DFT results

[r²SCAN] Ag5GaSn (C2/c, no. 15): energy above hull = 38 meV/atom, cohesive energy = 2.89 eV/atom, states at Fermi level = 0.27 per eV per atom, unenhanced Sommerfeld coefficient = 4.55 mJ/(mol K²), density = 9.42 g/cm³, formation energy with spin-orbit coupling = 0.029 eV/atom